Computed values

BaAgMgF7 [P21/c] was studied in r2SCAN shifted to the HSE06 gap, where its refractive index at 589 nm (at 19° from a) equals 1.75, its refractive index at 589 nm (along b) equals 1.80 and its refractive index at 589 nm (at 22° from c) equals 1.82.
Within r2SCAN shifted to the HSE06 gap, Ca7H12Br2 [P-6] is found to have a refractive index at 589 nm (across c) of 2.04 and a refractive index at 589 nm (along c) of 2.01.
Cs3Nb2Cl9 [P63/mmc] was studied in r2SCAN+rVV10 shifted to the HSE06 gap, where its refractive index at 589 nm (across c) equals 1.87 and its refractive index at 589 nm (along c) equals 1.60.
Within r2SCAN+rVV10 shifted to the HSE06 gap, C20H14CdO10 [P-1] is found to have a refractive index at 589 nm (at 8° from b) of 1.56, a refractive index at 589 nm (at 30° from a) of 1.92 and a refractive index at 589 nm (at 25° from c) of 2.30.
Within r2SCAN shifted to the HSE06 gap, Y(SeO3)F [P21/c] is found to have a refractive index at 589 nm (at 22° from c) of 1.79, a refractive index at 589 nm (along b) of 1.87 and a refractive index at 589 nm (at 13° from a) of 1.95.
BaFe2O4 [P6322] was studied in r2SCAN+U shifted to the HSE06 gap, where its refractive index at 589 nm (across c) equals 1.98 and its refractive index at 589 nm (along c) equals 2.00.
Within r2SCAN shifted to the HSE06 gap, CuCd2TeO6 [C2/m] is found to have a refractive index at 589 nm (at 5° from a) of 2.06, a refractive index at 589 nm (nearly perpendicular to the ab plane) of 2.25 and a refractive index at 589 nm (along b) of 2.29.
Within r2SCAN+rVV10 shifted to the HSE06 gap, K2PdICl3 [Amm2] is found to have a refractive index at 589 nm (along a) of 1.71, a refractive index at 589 nm (along b) of 2.04 and a refractive index at 589 nm (along c) of 2.14.
Within r2SCAN shifted to the HSE06 gap + spin-orbit coupling, Pb(BF4)2 [C2/m] is found to have a refractive index at 589 nm (perpendicular to the ab plane) of 1.53, a refractive index at 589 nm (along a) of 1.54 and a refractive index at 589 nm (along b) of 1.54.
Within r2SCAN+U shifted to the HSE06 gap, Cu2CoB2O6 [P21/c] is found to have a refractive index at 589 nm (at 23° from a) of 1.79, a refractive index at 589 nm (at 27° from c) of 2.01 and a refractive index at 589 nm (along b) of 2.12.
Within r2SCAN+rVV10 shifted to the HSE06 gap, KAgScCl5 [C2/c] is found to have a refractive index at 589 nm (at 34° from c) of 1.79, a refractive index at 589 nm (at 50° from a) of 1.84 and a refractive index at 589 nm (along b) of 1.85.
Zr3Pd4Bi2Sb2 [I-42m] was studied in r2SCAN shifted to the HSE06 gap, where its refractive index at 589 nm (across c) equals 5.32 and its refractive index at 589 nm (along c) equals 4.77.